Computed values

Compound  Space group  Method  Remark  Magnetic moment per formula unit [μB]
tetragonal KNaAu₂H₆  No. 83  DFT-r2SCAN  -  0.00
SrRhTl3  Pm-3m  DFT-r2SCAN  -  0.00
tetragonal Pd₅Ni  No. 123  DFT-HSE06  -  3.14
Ba2NpO5  C2/c  r²SCAN+U  -  0.00
La2MgAl3  R-3m  DFT-r2SCAN  -  0.00
zincblende ZnTe  -  r²SCAN+rVV10  -  0.00
YRuO3  Pnma  AM05  other calculations of this phase find no net moment  0.90
monoclinic Bi₅Fe₂O₁₂  No. 12  r²SCAN+U  -  0.00
MoCo3  Pmmn  r²SCAN+rVV10  another spin order may be lower  2.00
rhombohedral Sc₃MnNi₆Cu₆  No. 146  DFT-PBEsol  another spin order may be lower  3.65
cubic Cs₂SbF₇  No. 225  DFT-r2SCAN  -  0.00
tetragonal MnAuZn  No. 107  DFT-r2SCAN  -  4.39
trigonal Zr₂Te₃  No. 156  r²SCAN+D4  -  0.00
orthorhombic Ni₃Al₂Si  No. 63  DFT-r2SCAN  -  0.00
orthorhombic EuGa₂Se₄  No. 66  r²SCAN+rVV10  the magnetic order is undecided  7.0
cubic RhMn  No. 221  DFT-PBEsol  not the ground state  0.00